{"formula": "trigonal Cu2SnSTe2", "sg": "P3m1, #156", "xc": "DFT (PBEsol)", "calculated density [g/cm3]": 7.176, "mean nearest-neighbour (NN) spacing [angstrom]": 2.633, "lattice constant a [angstrom]": 3.840, "lattice parameter c [angstrom]": 9.658, "mean distance between the copper site and the 6 closest atoms [angstrom]": 2.655}
{"formula": "Na3HPo", "sg": "Pm-3m", "xc": "DFT (r2SCAN)", "conduction-band effective mass [m_0]": 0.26}
{"formula": "tetragonal mercury zinc sulfide (HgZn3S4)", "sg": "I-42m, #121", "case": "(103) slab", "xc": "r2SCAN+rVV10", "surface formation energy [J m-2]": 0.77}
{"formula": "orthorhombic nickel uranium sulfide (NiUS3)", "sg": "Pnma, #62", "xc": "DFT (r2SCAN)", "stiffness matrix element C11 [GPa]": 97.1, "stiffness matrix element C12 [GPa]": 83.4, "stiffness matrix element C13 [GPa]": 48.3, "stiffness matrix element C22 [GPa]": 183, "stiffness matrix element C23 [GPa]": 65.3, "stiffness matrix element C33 [GPa]": 94.9}
{"formula": "CuFe2SnC2O4F12", "sg": "C2/c", "xc": "r2SCAN+rVV10", "calculated density [g/cm3]": 3.43, "ΔE vs. competing phases [meV atom⁻¹]": 42, "cohesive energy of the solid [eV/atom]": 4.67}
{"formula": "orthorhombic zinc nickel sulfide (Zn3NiS5)", "sg": "Pmn2_1, #31", "xc": "r2SCAN+rVV10", "calculated density [g/cm3]": 4.19, "ΔE vs. competing phases [meV atom⁻¹]": 47, "cohesive energy of the solid [eV/atom]": 3.57}
{"formula": "Mn5Co", "sg": "Cmmm", "xc": "DFT (r2SCAN)", "one-dimensional rms displacement of Mn atoms at 298 K [angstrom]": 0.084, "one-dimensional rms displacement of Co atoms at 298 K [angstrom]": 0.078}
{"formula": "rhombohedral GaCr(BO3)2", "sg": "R-3, #148", "case": "at 300 K", "xc": "r2SCAN+U", "heat-carrier mean free path (median) [nm]": 69, "median group velocity v_g of the heat carriers [km/s]": 4.8, "median heat-carrier lifetime [ps]": 13}
{"formula": "hexagonal lanthana", "sg": "P-3m1, #164", "case": "complex of nitrogen replacing oxygen and aluminum replacing lanthanum", "xc": "DFT (r2SCAN)", "remark": "Al_La–N_O(+5) may not be converged", "(5+/4+) defect level above the top of the valence band [eV]": 0.48}
{"formula": "orthorhombic bismuth tin telluride (BiSnTe2)", "sg": "Cmcm, #63", "xc": "r2SCAN+rVV10", "bismuth electric field gradient (V_zz) [×10²¹ V/m²]": -21.5, "asymmetry parameter η of the Bi EFG tensor": 0.60, "magnitude of C_Q(Bi) [MHz]": 219, "highest zero-field quadrupole resonance frequency of the Bi nuclei [MHz]": 35.5, "tin electric field gradient (V_zz) [×10²¹ V/m²]": -7.55, "asymmetry parameter η of the Sn EFG tensor": 0.02}
{"formula": "cubic HfTiCoIr intermetallic", "sg": "F-43m, #216", "xc": "DFT (r2SCAN)", "electronic density of states N(E_F) with SO coupling [per eV per atom]": 0.57, "cohesive energy with SOC [eV/atom]": 6.14}
{"formula": "monoclinic BaAg2GeSe2S2", "sg": "C2, #5", "xc": "r2SCAN+rVV10", "formation enthalpy [eV/atom]": -0.88}
{"formula": "hexagonal indium aluminum sulfide (InAl3S4)", "sg": "P6_3mc, #186", "xc": "HSE06+D3(BJ)", "min. optical phonon freq. at Γ (imag. as negative) [cm⁻¹]": 17.58}
{"formula": "F-43m GaSb(110) on Pca21 HfO2(110)", "xc": "r2SCAN+rVV10", "work of separation (WoS) [J m-2]": 0.67, "shortest film–substrate distance [angstrom]": 1.85, "interfacial dipole [eV]": 1.91}
{"formula": "hexagonal gold antimonide (Au5Sb)", "sg": "P-62m, #189", "xc": "DFT (r2SCAN)", "average Bader charge of Au [e]": -0.13, "average Bader charge of Sb [e]": 0.66}
{"formula": "rhombohedral manganese scandium tin oxide (MnSc2SnO6)", "sg": "R3, #146", "xc": "r2SCAN+U shifted to the HSE06 gap", "index of refraction at 589 nm for light polarized perpendicular to the c-axis": 2.06, "c-axis refractive index at 589 nm": 2.01}
{"formula": "trigonal cesium rubidium nickel bromide (Cs2RbNiBr6)", "sg": "P-3m1, #164", "xc": "r2SCAN+U+rVV10", "bromine electric field gradient (V_zz) [×10²¹ V/m²]": 31.4, "asymmetry parameter η of the Br EFG tensor": 0.01, "magnitude of C_Q(Br) [MHz]": 234, "highest zero-field quadrupole resonance frequency of the Br nuclei [MHz]": 117}
{"formula": "beta-MgPd3", "xc": "DFT (r2SCAN)", "⟨V_Bader⟩(Mg) [Å^3]": 5.3, "⟨V_Bader⟩(Pd) [Å^3]": 18.5}
{"formula": "Sc7Sn3N2", "sg": "I4/mmm", "xc": "DFT (r2SCAN)", "incompressibility [GPa]": 97}
{"formula": "tetragonal ReAlSn intermetallic", "sg": "P4/nmm, #129", "xc": "DFT (PBEsol)", "min. optical phonon freq. at Γ (imag. as negative) [cm⁻¹]": 103.5}
{"formula": "monoclinic sodium chromium zirconium selenide (Na2CrZrSe4)", "sg": "P2/m, #10", "xc": "DFT (r2SCAN)", "cell volume per atom [Å³/atom]": 22.4}
{"formula": "tetragonal Th2ScNi2 intermetallic", "sg": "P4/mbm, #127", "xc": "DFT (r2SCAN)", "Ni–Ni nearest-neighbor distance [angstrom]": 2.69, "minimum Th–Ni interatomic distance [angstrom]": 2.85, "minimum Sc–Ni interatomic distance [angstrom]": 3.00}
{"formula": "rhombohedral Zr2NiIr3 intermetallic", "sg": "R-3m, #166", "xc": "DFT (r2SCAN)", "remark": "doubtful: the cell and its end members may not have kept one structure", "mixing energy relative to ZrNi2 and ZrIr2 in the Fd-3m structure [meV atom⁻¹]": -76.69}
{"formula": "orthorhombic calcium yttrium sulfide (CaY2S4)", "sg": "Pnma, #62", "case": "at 600 K", "xc": "DFT (r2SCAN)", "κ_lat (a axis) [W/m·K]": 1.6, "lattice thermal conductivity along [010] [W/m·K]": 2.6, "LTC along the c-axis [W/m·K]": 1.4}